- NdRhSi2(010) surface (Cmcm, orthorhombic), terminated by half a plane of Nd over Rh: r2SCAN meta-GGA work function Φ 2.67 eV
- HfPdSi(001) surface (Pnma, orthorhombic), 7.5 Å thick layer: r2SCAN meta-GGA work function Φ 3.87 eV
- Fe2Si2Tm(001) surface (I4/mmm, tetragonal), terminated by half a plane of Tm over Si: r2SCAN meta-GGA work function Φ 2.75 eV
- Ga2La(10-11) surface (P6/mmm, hexagonal): r2SCAN meta-GGA work function Φ 3.63 eV
- Cr2MoV8(001) surface (C2/m, monoclinic): r2SCAN meta-GGA work function Φ 3.70 eV
- Rh3SiY2(10-10) surface (P6_3/mmc, hexagonal), 9.5 Å thick layer: optB88-vdW work function Φ 3.40 eV
- CTa2Zn3Zr3(10-10) surface (P6_3/mcm, hexagonal): DFT (PBEsol) work function Φ 4.90 eV
- Hf2Ni9Zr(20-21) surface (P-3m1, trigonal), nonmagnetic calculation: DFT (PBEsol) work function Φ 4.68 eV
- Co4Fe3Ge(001) surface (P4/mmm, tetragonal), terminated by 2 Co over 2 Fe: r2SCAN meta-GGA work function Φ 4.05 eV
- Zr4Co2In4Sn (P2/m), (001) surface, ending in ZrIn over In: r2SCAN meta-GGA work function Φ 3.97 eV
- Ba4Sr3Ca2 (C2/m), (010) surface, 10.0 Å film: r2SCAN meta-GGA work function Φ 2.50 eV
- As2CuZr6(10-10) surface (P-62m, hexagonal), 19.2 Å thick layer: optPBE-vdW work function Φ 3.83 eV
- half-Heusler PdSbY(111) surface (F-43m, cubic), terminated by Sb over Pd: r2SCAN meta-GGA work function Φ 5.16 eV
- CaPRh(201) surface (P2_13, cubic): r2SCAN meta-GGA work function Φ 3.86 eV
- Fe2Si3Zr3(021) surface (Cmcm, orthorhombic), terminated by Zr over Si: r2SCAN meta-GGA work function Φ 3.53 eV
- LaMnIrSi2 (I-4m2), (103) surface, ending in half a plane of Mn over Si: r2SCAN meta-GGA work function Φ 3.45 eV
- MnFe4Ga (P-1), (01-1) surface: r2SCAN meta-GGA work function Φ 4.20 eV
- CoSi(102) surface (P2_1/c, monoclinic), nonmagnetic calculation: r2SCAN meta-GGA work function Φ 5.03 eV [experiment: CoSi (P213): work function 4.87 eV (polycrystal)]
- Ag7In2Mg3(116) surface (I4/mmm, tetragonal): r2SCAN meta-GGA work function Φ 4.27 eV
- In4Ti5, (110)-cut slab, approximately 7 Å thick: DFT (PBEsol) work function Φ 4.33 eV
- N4Nb3Zr(11-20) surface (P-6m2, hexagonal), 6.0 Å thick layer: HSE06 hybrid DFT work function Φ 3.83 eV
- Y5Ag2Bi (I4/mcm), (001) surface: r2SCAN meta-GGA work function Φ 3.57 eV
- Se4Y3(201) surface (C2/m, monoclinic), terminated by Se over Y: r2SCAN+rVV10 work function Φ 3.59 eV
- CoMoNb2(110) surface (P4/mmm, tetragonal), 6.7 Å thick layer: DFT (PBEsol) work function Φ 4.62 eV
- B2 FeRh(110) surface, terminated by FeRh over FeRh: r2SCAN meta-GGA work function Φ 4.78 eV
- Hf3Si(111) surface (Pm-3m, cubic), 4.9 Å thick layer: DFT (PBEsol) work function Φ 4.21 eV
- La6O12Sb(21-34) surface (R-3, rhombohedral), terminated by 2 O over La6SbO8: r2SCAN meta-GGA work function Φ 4.88 eV
- B6Nb2Ta(11-21) surface (P6/mmm, hexagonal): r2SCAN meta-GGA work function Φ 4.36 eV
- Pt8Zr(110) surface (I4/mmm, tetragonal): r2SCAN meta-GGA work function Φ 5.39 eV
- ThSc4 (Cmmm), (100) surface: r2SCAN meta-GGA work function Φ 3.44 eV
- ZrTi2N (Cmmm), (041) surface: r2SCAN meta-GGA work function Φ 2.85 eV
- MgRhSn2(110) surface (C2/m, monoclinic): r2SCAN meta-GGA work function Φ 4.06 eV